DFT results

DFT-r2SCAN run on monoclinic HfCrAgS₄ [P2/m, No. 10] finished: elastic modulus c44 = 5.4 GPa, elastic modulus c55 = 15.1 GPa, elastic modulus c66 = 45.4 GPa, elastic modulus c15 = -0.6 GPa, elastic modulus c25 = 3.5 GPa, elastic modulus c35 = 5.9 GPa
DFT-r2SCAN run on orthorhombic ZnIrNiSc [Pmmm, No. 47] finished: elastic modulus c11 = 224 GPa, elastic modulus c12 = 149 GPa, elastic modulus c13 = 139 GPa, elastic modulus c22 = 242 GPa, elastic modulus c23 = 117 GPa, elastic modulus c33 = 234 GPa
DFT-r2SCAN run on orthorhombic WCsSbO₆ [Ima2, No. 46] finished: elastic modulus c11 = 241 GPa, elastic modulus c12 = 67.1 GPa, elastic modulus c13 = 61.4 GPa, elastic modulus c22 = 236 GPa, elastic modulus c23 = 94.4 GPa, elastic modulus c33 = 174 GPa
DFT-r2SCAN run on rhombohedral Sc₈CP₃Se₃ [R-3m, No. 166] finished: elastic modulus c11 = 166 GPa, elastic modulus c12 = 41.9 GPa, elastic modulus c13 = 49.9 GPa, elastic modulus c33 = 142 GPa, elastic modulus c44 = 65.8 GPa, elastic modulus c14 = -14.8 GPa